First-principles data

Na2GaAlSi2O8 (P-4) by r2SCAN => maximum electromechanical coupling coefficient k_t² 7.0 %, highest longitudinal piezoelectric charge constant 9.5 pC/N, e33,max 0.63 C m⁻², max. clamped-film piezoelectric constant e31,f 1.00 C m⁻², piezoelectric voltage coefficient g33 along the direction of its maximum 158.0 mV m/N, maximum energy harvesting figure of merit e31,f²/ε 15.4 GPa
CLiNS (No. 31) by r2SCAN => maximum electromechanical coupling coefficient k_t² 1.1 %, highest longitudinal piezoelectric charge constant 1.3 pC/N, e33,max 0.11 C m⁻², max. clamped-film piezoelectric constant e31,f 0.25 C m⁻², piezoelectric voltage coefficient g33 along the direction of its maximum 17.4 mV m/N, maximum energy harvesting figure of merit e31,f²/ε 0.7 GPa
BaCaH6Os (No. 216) by r2SCAN => maximum electromechanical coupling coefficient k_t² 11.8 %, highest longitudinal piezoelectric charge constant 37.5 pC/N, e33,max 1.07 C m⁻², piezoelectric voltage coefficient g33 along the direction of its maximum 207.0 mV m/N, dh 0.0 pC/N, largest shear component of the piezoelectric tensor dij 64.9 pC/N